First-principles data

[r²SCAN] MnTiO(PO4) (space group C2/c): formation energy from the elements = -2.60 eV/atom
[r2SCAN+rVV10] cubic Cs2WBr6 (cesium hexabromotungstate(IV)) (space group Fm-3m): calculated minimum vertical gap between the valence and conduction bands = 0.21 eV